Calculations on AgFe(SeO$_{3}$)$_{2}$ [Pna2$_{1}$] with HSE06 yield an optical dielectric constant of 3.97, an optical refractive index of 1.99, a birefringence Δn of 0.111, an electronic zero-frequency reflectivity R(0) of 0.110 and a high-frequency polarizability α$_{∞}$ of 16.8 Å³ per formula unit.
Calculations on MnTaMoO$_{6}$ [P4$_{2}$nm] with HSE06 yield an optical dielectric constant of 6.22, an optical refractive index of 2.49, a birefringence Δn of 0.101, an electronic zero-frequency reflectivity R(0) of 0.183 and a high-frequency polarizability α$_{∞}$ of 15.8 Å³ per formula unit.